Simulation summary

## GaAl3BAs5 (space group #44)
HSE results
cell volume V (20 atoms): 417.9 Å³
volume per atom: 20.89 Å³